Simulation summary

According to HSE06 hybrid DFT, TiPdNiIn [F-43m, cubic] has a min. optical phonon freq. at Γ (imag. as negative) of 80.59 cm⁻¹.
According to r2SCAN meta-GGA, In4Al2P3Sb3 [P3m1] (+1.6% uniaxial strain along [11-20], other dimensions held) has a min. optical phonon freq. at Γ (imag. as negative) of 27.63 cm⁻¹.
According to rVV10, Ta<sub>2</sub>MoIr [Fm-3m, cubic] has a min. optical phonon freq. at Γ (imag. as negative) of 133.0 cm⁻¹.
According to PET-OMat-S (machine-learned potential), BaCrNiAs2 [I-4m2] has a min. optical phonon freq. at Γ (imag. as negative) of 83.46 cm⁻¹.
According to r2SCAN meta-GGA, InAlS2 [C2/m] has a min. optical phonon freq. at Γ (imag. as negative) of 49.24 cm⁻¹.
At the HISS level, MoP<sub>2</sub> [C2/m, monoclinic] shows a min. optical phonon freq. at Γ (imag. as negative) of 198.2 cm⁻¹.
According to r2SCAN meta-GGA, Mg4CuGa [I422] (-3% biaxial strain in the (100) plane) has a min. optical phonon freq. at Γ (imag. as negative) of 106.8 cm⁻¹.
At the r2SCAN meta-GGA level, Ti4PAsBiSb [P2/m] shows a min. optical phonon freq. at Γ (imag. as negative) of 66.71 cm⁻¹.
At the BLYP level, Ti<sub>3</sub>Mg [Pm-3m, cubic] shows a min. optical phonon freq. at Γ (imag. as negative) of 123.1 cm⁻¹.
According to MACE-MPA-0 (machine-learned potential), Rh<sub>2</sub>CoPtAl<sub>4</sub> [R-3m, rhombohedral] has a min. optical phonon freq. at Γ (imag. as negative) of 101.7 cm⁻¹.
At the r2SCAN meta-GGA level, Cs2KNaOI2 [Immm] (-2.4% biaxial strain in the (001) plane) shows a min. optical phonon freq. at Γ (imag. as negative) of 24.68 cm⁻¹, a direction-averaged optical dielectric constant of 3.043 and a n<sub>avg</sub> (long-wavelength limit, mean over directions) of 1.744.
At the DFT (PBEsol) level, NaTlTeSe<sub>4</sub> [Cm, monoclinic] shows a min. optical phonon freq. at Γ (imag. as negative) of 38.18 cm⁻¹.
At the DFT (PBEsol) level, YScRh<sub>2</sub>Te<sub>2</sub> [P-4m2, tetragonal] shows a min. optical phonon freq. at Γ (imag. as negative) of 104.3 cm⁻¹.
According to DFT (PBEsol), CaNi4AsP2 [P4/mmm] has a min. optical phonon freq. at Γ (imag. as negative) of 110.1 cm⁻¹, an ab-plane electron-phonon resistivity at 300 K of 18.82 uOhm cm, a phonon resistivity ρ<sub>ph</sub> parallel to c at T = 300 K of 23.38 uOhm cm, an electron-phonon coupling constant λ of 0.343 and an electronic mean free path at T = 300 K of 5.720 nm.
At the HISS level, Pb<sub>2</sub>TiNbO<sub>6</sub> [P4/mmm, tetragonal] (+1% (001) biaxial strain) shows a min. optical phonon freq. at Γ (imag. as negative) of -60.52 cm⁻¹.
At the DFT-LDA level, BaMgPd2Zn2 [P-3m1] shows a min. optical phonon freq. at Γ (imag. as negative) of 64.79 cm⁻¹.
According to DFT (PBEsol), HfTaGaC [P-3m1, trigonal] (-0.5% (11-20) biaxial strain) has a min. optical phonon freq. at Γ (imag. as negative) of 59.36 cm⁻¹.
According to HISS, Sn<sub>2</sub>Ge<sub>3</sub>C [P3m1, trigonal] has a min. optical phonon freq. at Γ (imag. as negative) of 51.38 cm⁻¹.
At the DFT (PBEsol) level, Pd2Cd5Ag [Cmmm] shows a min. optical phonon freq. at Γ (imag. as negative) of 40.05 cm⁻¹.
According to DFT (PBEsol), CsRb<sub>2</sub>KH<sub>4</sub> [Cmmm, orthorhombic] has a min. optical phonon freq. at Γ (imag. as negative) of 42.16 cm⁻¹.
According to DFT (PBEsol), Pt<sub>6</sub>Zn<sub>2</sub>N [Fm-3m, cubic] has a min. optical phonon freq. at Γ (imag. as negative) of -25.79 cm⁻¹.
At the DFT (PBEsol) level, BaCaCdSe<sub>3</sub> [Cmcm, orthorhombic] shows a min. optical phonon freq. at Γ (imag. as negative) of 31.29 cm⁻¹, a direction-averaged optical dielectric constant of 6.442 and a n<sub>avg</sub> (long-wavelength limit, mean over directions) of 2.538.
According to PET-MAD-S 1.6+D3(BJ) (machine-learned potential), InAlGa2TeSe3 [Cm] (-0.8% (100) biaxial strain) has a min. optical phonon freq. at Γ (imag. as negative) of 48.89 cm⁻¹.
At the DFT (PBEsol) level, TlGeGaF<sub>6</sub> [P3, trigonal] (same cell size and shape as TlSnGaF<sub>6</sub>) shows a min. optical phonon freq. at Γ (imag. as negative) of 44.11 cm⁻¹, a direction-averaged optical dielectric constant of 2.767, a n<sub>avg</sub> (long-wavelength limit, mean over directions) of 1.663 and an extraordinary minus ordinary refractive index of -0.074.
According to r2SCAN meta-GGA, Au3Ag2 [C2/m] has a min. optical phonon freq. at Γ (imag. as negative) of 59.25 cm⁻¹.
At the PET-MAD-S 1.6+D3(BJ) (machine-learned potential) level, MgZnPb<sub>2</sub>Br<sub>8</sub> [C2/m, monoclinic] (-4.5% axial strain along [010] at fixed cross-section) shows a min. optical phonon freq. at Γ (imag. as negative) of 29.76 cm⁻¹.
At the r2SCAN meta-GGA level, CoPt3 [Cmmm] shows a min. optical phonon freq. at Γ (imag. as negative) of 67.75 cm⁻¹.
At the DFT (PBEsol) level, BAl<sub>2</sub>N<sub>3</sub> [Cc, monoclinic] (+2% biaxial strain in (100), no Poisson relaxation) shows a min. optical phonon freq. at Γ (imag. as negative) of 244.8 cm⁻¹, a direction-averaged optical dielectric constant of 4.939 and a n<sub>avg</sub> (long-wavelength limit, mean over directions) of 2.222.
According to DFT (PBEsol), In2Ga5AlP8 [P3m1] has a min. optical phonon freq. at Γ (imag. as negative) of 33.50 cm⁻¹.
According to DFT (PBEsol), GaAl<sub>3</sub>N<sub>4</sub> [R-3m, rhombohedral] (under uniaxial strain of -1.5% in the [1-100] direction) has a min. optical phonon freq. at Γ (imag. as negative) of 147.3 cm⁻¹, a lattice thermal conductivity at 300 K, averaged over x, y and z of 20.84 W/(m K), a κ<sub>L</sub> (⊥ c, 300 K) of 25.11 W/(m K), a κ<sub>L</sub>,c(300 K) of 12.29 W/(m K) and a mean κ<sub>lat</sub> of the monoisotopic crystal at T = 300 K of 20.97 W/(m K).
At the DFT (PBEsol) level, Cd<sub>3</sub>Hg<sub>3</sub>Se<sub>2</sub>Te<sub>4</sub> [Cm, monoclinic] shows a min. optical phonon freq. at Γ (imag. as negative) of 19.68 cm⁻¹.
At the DFT (PBEsol) level, LiFeZr2O6 [R3] shows a min. optical phonon freq. at Γ (imag. as negative) of 156.9 cm⁻¹.